Simulation summary

Q: What does r2SCAN give for orthorhombic La5In2Ga intermetallic (Pbam)?
A: The L* value is 82, the colour parameter a* is -1, the b* value is 3 and the CIE 1976 a,b chroma is 3.

Task: estimate the r2SCAN result for orthorhombic LiBC2O4F2 (Cmcm).
Answer: elastic shear modulus 10.9 GPa, Young modulus 27.3 GPa, Poisson's ratio (μ) 0.25, theoretical density 2.11 g/cc, incompressibility K 17.9 GPa and universal anisotropy index A^U 4.2

Task: estimate the r2SCAN result for the (0001) surface plane of trigonal Li2Sc3P3S (P3m1).
Answer: surface energy 0.45 J/m^2

Task: estimate the r2SCAN result for tetragonal ordered Si0.5Sn0.5 (I-4m2).
Answer: DOS near E_F (about ±0.4 eV) 0.075 states/eV per atom

Task: estimate the HSE06 result for orthorhombic Sr3As8Te3 (Pmn21).
Answer: calculated minimum direct band gap 0.92 eV and calculated electronic band gap E_g with SOC included 0.73 eV

Task: estimate the r2SCAN with HSE06 band edges result for cobalt on the aluminum site in monoclinic Al4SiO8 (C2/m) (4i Wyckoff site with reduced coordinates (0.24, 0, 0.64)).
Answer: charge-state transition level (+/0) referenced to the VBM 1.08 eV, charge-state transition level (+/0) under the CBM 5.55 eV, charge-state transition level (0/-) referenced to the VBM 3.42 eV, charge-state transition level (0/-) under the CBM 3.21 eV, charge-state transition level (-/2-) referenced to the VBM 6.50 eV and charge-state transition level (-/2-) under the CBM 0.13 eV

Q: What does r2SCAN+rVV10 with HSE06 band edges give for Fm-3m CaF2(111) on P21/c La2SiO5(010)?
A: The valence band discontinuity ΔE_v (positive if higher in CaF2) is -2.98 eV and the conduction band discontinuity ΔE_c (positive if higher in CaF2) is 0.273 eV.

Task: estimate the r2SCAN result for trigonal ordered Sn0.125Si0.875 (P3m1) (ε_[1-100] = -1.6%, uniaxial).
Answer: lattice parameter along the a axis 3.881 Å, cell parameter along the c axis 13.06 Å, theoretical density 3.041 g/cc, mean distance to the closest neighbouring atom 2.380 Å, shortest bond length from Si to its first coordination sphere 2.348 Å and longest center-to-vertex distance in the Si coordination polyhedron 2.593 Å

Task: estimate the r2SCAN+rVV10 result for monoclinic KNa4SnSb3 (potassium sodium tin antimonide) (P21/c).
Answer: energy above the hull (EAH) 3 meV atom⁻¹, E_coh 2.43 eV per atom, theoretical density 3.71 g/cc and formation energy with SOC -0.506 eV per atom

Q: What does r2SCAN give for monoclinic BaPd2Sn2 intermetallic (P21/m)?
A: The ΔE_f is -0.75 eV per atom.

Task: estimate the PBEsol result for ScAgSe2 (P-3m1) (at 3 GPa) (remark: without LO-TO splitting).
Answer: highest Γ-point phonon frequency 272 cm-1

Task: estimate the r2SCAN+rVV10 result for Rb2PbUSe4 (P2/m).
Answer: ΔE_f -1.37 eV per atom

Task: estimate the r2SCAN result for monoclinic Ca8PdPt2 intermetallic (Cm).
Answer: mean Bader charge on calcium atoms 1.12 e, mean Bader charge on palladium atoms -2.61 e and mean Bader charge on platinum atoms -3.17 e

Task: estimate the r2SCAN+rVV10 result for a-Al2O3-ZrO2-SiO2-Li2O (16.8 mol% ZrO2, 15.1 mol% SiO2 and 6.7 mol% Li2O, balance Al2O3) (remark: a learned potential made the glass).
Answer: electronic contribution to the dielectric constant 2.93 and static dielectric constant (electronic + ionic) 8.84

Task: estimate the PBEsol result for Ba3B2Ti3O12 (P-62m) (remark: doubtful: two programs disagree under PBEsol).
Answer: frequency of the lowest Γ-point optical mode (negative values denote imaginary frequencies) -126.0 cm-1

Task: estimate the r2SCAN result for monoclinic InAl6P4Sb3 (Cm) (remark: doubtful).
Answer: hole eff. mass (directional harmonic avg.) 0.357 m_e

Q: What does r2SCAN+rVV10 give for monoclinic C12H15NO (P21)?
A: The mean Bader charge on carbon atoms is 0.16 e, the mean Bader charge on hydrogen atoms is 0.04 e, the mean Bader charge on oxygen atoms is -1.22 e and the mean Bader charge on nitrogen atoms is -1.31 e.

Task: estimate the r2SCAN+rVV10 result for 1L-MoTe2/1L-MoxW1−xSe2 (x = 0.25).
Answer: binding energy between the layers 17.2 meV/Å², separation between the two sheets 3.73 Å and interface dipole energy -0.0298 eV

Q: What does MS2 give for rhombohedral MgSc2N (magnesium scandium nitride) (R-3m)?
A: The ΔE_f is -1.03 eV per atom.

Q: What does r2SCAN give for trigonal Ag3Zn4Ga2 intermetallic (P3m1)?
A: The average volume of silver atoms by Bader partitioning is 17.4 Å³, the average volume of zinc atoms by Bader partitioning is 14.8 Å³ and the average volume of gallium atoms by Bader partitioning is 16.8 Å³.

Q: What does r2SCAN give for the 121Sb Mössbauer parameters of hexagonal Zr5ZnSb3 (zirconium zinc antimonide) (P63/mcm)?
A: The antimony isomer shift referenced to InSb is 1.99 mm/s, the eQV_zz(Sb) is 2.49 mm/s, the electric field gradient V_zz at Sb is -5.68 ×10²¹ V/m² and the antimony electric field gradient (EFG) asymmetry parameter is 0.80.

Task: estimate the r2SCAN+rVV10 result for the (0001) surface of SmSI (R-3m) (ending in I over Sm).
Answer: outward relaxation of surface I atoms relative to the slab center 0.00 Å

Q: What does r2SCAN give for DyHg (Pm-3m)?
A: The elastic shear modulus is 29.4 GPa, the Young modulus is 78.2 GPa, the Poisson's ratio (μ) is 0.33, the theoretical density is 12 g/cc, the incompressibility K is 75.8 GPa and the universal anisotropy index A^U is 0.61.

Q: What does r2SCAN with HSE06 band edges give for a native sodium interstitial in antiperovskite Na3OCl (in the growth environment that most promotes this defect)?
A: The midgap formation energy is -0.27 eV.

Task: estimate the r2SCAN+rVV10 result for F-43m LiAlSi(110) on Cmm2 V2MoO8(010).
Answer: minimum distance across the interface d_min 1.74 Å

Q: What does r2SCAN+rVV10 shifted to the HSE06 gap give for K3Sm2TbTe6 (C2/m) (remark: 4f levels left out)?
A: The calculated energy difference ΔE (absorption onset minus band gap) is 0.89 eV, the energy at which direct absorption first reaches 10 per micrometre is 2.86 eV, the direct-transition absorption coefficient α(589 nm) is 0.00 per μm and the ideal solar cell efficiency η (thickness L = 0.5 μm, direct absorption) is 4.9 %.

Q: What does r2SCAN give for rhombohedral Na3PbF6 (sodium lead fluoride) (R3)?
A: The calculated minimum direct band gap is 0.70 eV and the calculated electronic band gap E_g with SOC included is 0.41 eV.

Task: estimate the r2SCAN+rVV10 and r2SCAN result for tetragonal MgHg4S5 (magnesium mercury sulfide) (I-4m2).
Answer: wavenumber ν̃ of the most intense IR line 182 cm-1, integrated molar absorption coefficient of the strongest IR band 2037 km/mol, total IR intensity 4181 km/mol and highest polar longitudinal optical phonon frequency 368 cm-1

Q: What does r2SCAN give for monoclinic La2YScS4 (lanthanum yttrium scandium sulfide) (P2/m)?
A: The L* value is 73, the colour parameter a* is 13, the b* value is 36 and the CIE 1976 a,b chroma is 39.

Task: estimate the r2SCAN result for rhombohedral Bi6TeO12 (R-3).
Answer: m* of holes parallel to the (001) plane 2.3 m_e and effective mass of holes in the c direction 1.3 m_e

Q: What does rVV10 give for trigonal Sn3Pt2S8Se2 (P3m1) (ε_[11-20] = -1.5%, uniaxial)?
A: The frequency of the lowest Γ-point optical mode (negative values denote imaginary frequencies) is 14.81 cm-1.

Q: What does r2SCAN give for monoclinic Zn2Sn2As3N (C2)?
A: The calculated band gap E_g is 0.00 eV.